DFT results

- trigonal Na2LiRhH6 in P-3m1, trigonal: MACE-MPA-0 (machine-learned potential) (remark: without LO-TO splitting) highest zone-center phonon 1842 cm⁻¹
- YCrIn5 in P4/mmm: r²SCAN site moments (Y) -0.06 μB, site moments (Cr) 3.54 μB
- (11-20) hexagonal Be2Hf surface in P6/mmm, hexagonal, 11.3 Å thick film: optB86b-vdW (remark: doubtful: it includes the strain energy of another functional's geometry) surface energy 2.80 J/m²
- rhombohedral ordered PbHgSe0.5Te1.5 in R-3m, rhombohedral: GGA-PBEsol shear modulus (Hill average) 16.50 GPa, Young's modulus (Hill average) 44.80 GPa, elastic constant C11 71.65 GPa, elastic constant C12 42.08 GPa, elastic constant C13 42.83 GPa, elastic constant C33 73.16 GPa
- tetragonal Y3RhCu2 in P4/mmm, tetragonal: r²SCAN electrons per atom (filled shells, Y 4d) 2.2, band centre from the Fermi level (filled shells, Y 4d) -2.16 eV, electrons per atom (filled shells, Rh 4d) 8.4, band centre from the Fermi level (filled shells, Rh 4d) -2.41 eV, electrons per atom (filled shells, Cu 3d) 9.7, band centre from the Fermi level (filled shells, Cu 3d) -3.20 eV
- Cm AlGa3N4(010) [wurtzite (11-20)]/R-3m YOF(0001): r2SCAN+rVV10 work of separation 0.71 J/m², shortest distance across 1.75 Å, interface dipole 1.14 eV
- monoclinic BaCr2Te4 in C2/m, monoclinic: r²SCAN (remark: the magnetic order is undecided) largest atomic moment 3.35 μB, magnetisation 0.33 T, size of the spin polarisation at Fermi level 92 %, lead of parallel spins over the best other order 0.0 meV per magnetic atom
- PbVO(PO4) in P-1: r2SCAN+U Curie Weiss temperature -18 K
- tetragonal Na4PdPtH4 in P4/mmm, tetragonal: r²SCAN states at the Fermi level per eV per atom of its element (Pd 4d) 0.067, states at the Fermi level per eV per atom of its element (Pt 5d) 0.083, states at the Fermi level per eV per atom of its element (H 1s) 0.014
- tetragonal Ti2CuPd5 in I4/mmm, tetragonal, (001) biaxial strain, ε = -2.4%: CHGNet 0.3.0 (machine-learned potential) lowest optical phonon at the zone centre (negative if imaginary) 23.95 cm⁻¹
- monoclinic Bi2SnF8 in C2/m, monoclinic: r²SCAN hole mass (at 2° from the normal to the bc plane) 2.2 m_e, hole mass (along b) 2.4 m_e, hole mass (at 2° from c) 4.9 m_e
- rhombohedral KZn2(BO3)Br2 in R32, rhombohedral: r2SCAN shifted to the HSE06 gap refractive index at long wavelengths 1.61, electronic permittivity 2.58, refractive index at 589 nm 1.63, birefringence at long wavelengths 0.046, birefringence at 589 nm 0.050, Abbe number 43
- monoclinic RuCoNi in C2/m, monoclinic: r2SCAN+rVV10 magnetic moment 1.05 μB per atom
- tetragonal MgNb2Ru5B2 in P4/mbm, tetragonal: r²SCAN quadrupole coupling size (Nb) 12.5 MHz, highest NQR line (Nb) 2.06 MHz, field gradient Vzz (B) 0.28 ×10²¹ V/m², field gradient's asymmetry (B) 0.04, quadrupole coupling size (B) 0.274 MHz, highest NQR line (B) 0.137 MHz
- InVO4 in I41/amd: HSE computed band gap 4.16 eV
- trigonal Mg2Ni12P7 in P-3, trigonal: r²SCAN reflectance (450 nm) 44 %, reflectance (550 nm) 51 %, reflectance (633 nm) 52 %, reflectance (650 nm) 52 %
- tetragonal Sc2Ir5InB2 in P4/mbm, tetragonal: r²SCAN field gradient Vzz (Sc) 0.66 ×10²¹ V/m², field gradient's asymmetry (Sc) 0.88, quadrupole coupling size (Sc) 3.52 MHz, highest NQR line (Sc) 0.691 MHz, field gradient Vzz (In) 7.51 ×10²¹ V/m², field gradient's asymmetry (In) 0.00
- tetragonal Rb2NbSBr5 in I4mm, tetragonal: r2SCAN+rVV10 mean Bader charge (Rb) 0.87 e, mean Bader charge (Nb) 2.09 e, mean Bader charge (S) -0.75 e, mean Bader charge (Br) -0.61 e
- monoclinic TmNbO4: r²SCAN (remark: 4f levels left out) energy above hull 0.0 meV/atom, density 7.61 g/cm³
- monoclinic Cu3PSe2S2 in C2, monoclinic, temperature: 300, mass of: P, mass: 200.0: Boltzmann equation in r2SCAN, with P's mass set to 200 share of the lattice thermal conductivity that is tunnelling between modes at 300 K by the Boltzmann equation in r2SCAN, with one element's mass changed 2.82 %, share of the heat-carrying phonons' scattering that is by four-phonon collisions at 300 K by the Boltzmann equation in r2SCAN, with one element's mass changed 12.8 %, free path beyond which half of the heat is carried at 300 K by the Boltzmann equation in r2SCAN, with one element's mass changed 117.4 nm, lattice thermal conductivity along a at 300 K by the Boltzmann equation in r2SCAN, with one element's mass changed 4.59 W/(m K), lattice thermal conductivity along b at 300 K by the Boltzmann equation in r2SCAN, with one element's mass changed 3.86 W/(m K), lattice thermal conductivity along c at 300 K by the Boltzmann equation in r2SCAN, with one element's mass changed 4.14 W/(m K)
- monoclinic Mo2WRuCN in C2, monoclinic: optB88-vdW computed band gap 0.00 eV
- tetragonal Fe2Co4Ga2C in I4/mmm, tetragonal: r2SCAN with spin–orbit coupling orbital moments (spins along c, Co) 0.031 μB, orbital moments (spins along a, Co) 0.051 μB, orbital moments (spins along a, C) 0.000 μB
- MnFe3Si4 in R3: r²SCAN elastic constant (C11) 373 GPa, elastic constant (C12) 146 GPa, elastic constant (C13) 124 GPa, elastic constant (C33) 360 GPa, elastic constant (C44) 114 GPa, elastic constant (C14) -8.0 GPa
- beta-Li3PO4 in Pmn21, Cl on O's site, site 4b at 0.21 0.69 0.4: r2SCAN with HSE06 band edges transition level above valence band (+1/0) 5.27 eV, transition level below conduction band (+1/0) 2.74 eV, transition level above valence band (0/-1) 5.36 eV, transition level below conduction band (0/-1) 2.65 eV